Calculated properties

At the PBEsol+DMFT level, Fe$_2$Pd$_5$ (No. 15) (-1.6% uniaxial strain along [010]) shows a largest lasting moment of a d shell in the paramagnet of 2.935 μB and a largest instantaneous moment of a d shell of 3.051 μB.

At the r²SCAN+rVV10 level, PaPbPdSe$_3$ (No. 11) shows a volume of 26 Å³ per atom.

According to PET-OMAD-S (machine-learned potential), Cs2Au2HfSe3S (P1) has a formation energy of -0.9 eV per atom.

According to r²SCAN+rVV10, As$_4$Ba$_3$ (No. 43) has a hole mass (along b) of 0.82 m_e, a hole mass (along a) of 1.1 m_e and a hole mass (along c) of 1.3 m_e.

At the r2SCAN level, Eu$_2$O$_2$S$_2$VZn (No. 156) shows a quadrupole coupling size (V) of 7.15 MHz and a highest NQR line (V) of 1.53 MHz.

At the r²SCAN+rVV10 level, SSb$_4$Y$_5$ (No. 87) shows a permittivity at 633 nm (ε1) of 9.7 and a permittivity at 633 nm (ε2) of 9.7.

According to r2SCAN, CaGa$_4$Pt$_2$Sc (No. 38) has a mean Bader basin volume (Ca) of 12.5 Å³, a mean Bader basin volume (Sc) of 11.9 Å³, a mean Bader basin volume (Pt) of 25.0 Å³ and a mean Bader basin volume (Ga) of 16.9 Å³.

At the r²SCAN+rVV10 level, Nb$_2$Se (001) [C2/m]/NaTmS$_2$ (10$\bar{1}$4) [R$\bar{3}$m] shows a shortest distance across of 2.67 Å and an interface dipole of 0.04 eV.

At the r2SCAN level, La2ZnAl7 (P4mm) shows an interband ε2 (0.5 eV) of 48, an interband ε2 (0.75 eV) of 45, an interband ε2 (1 eV) of 47, an interband ε2 (1.25 eV) of 36, an interband ε2 (1.5 eV) of 28 and an interband ε2 (2 eV) of 28.

At the r2SCAN level, MnSi$_2$Ti$_2$ (No. 71) shows an interband ε2 (0.5 eV) of 62, an interband ε2 (0.75 eV) of 54, an interband ε2 (1 eV) of 44, an interband ε2 (1.25 eV) of 32, an interband ε2 (1.5 eV) of 24 and an interband ε2 (2 eV) of 17.

At the r2SCAN level, Rb2KPu2O7 (I4/mmm) shows a computed band gap with spin-orbit coupling of 0.00 eV.

At the SevenNet-l3i5 (machine-learned potential) level, AuNi$_9$Si$_2$ (No. 123) shows a lowest optical phonon at the zone centre (negative if imaginary) of 71.46 cm⁻¹.

According to r²SCAN+rVV10, the (102) face of defect chalcopyrite CdGa$_2$Te$_4$ (No. 82) has a surface energy of 0.5 J/m².

At the MACE-MPA-0+D3(BJ) (machine-learned potential) level, Ag2Zn2TeO6 (C2/m) (remark: without LO-TO splitting) shows a highest zone-center phonon frequency of 623 cm⁻¹.

According to WC, B4 OZn (+0.5% uniaxial strain along [1-100]) has a computed band gap of 0.7 eV. In experiments on unstrained OZn (hexagonal, P63mc), the band gap is 3.3 eV.

At the r2SCAN level, AsMn$_3$ (No. 63) shows a rms displacement along one axis at 0 K (Mn) of 0.047 Å and a rms displacement along one axis at 0 K (As) of 0.040 Å.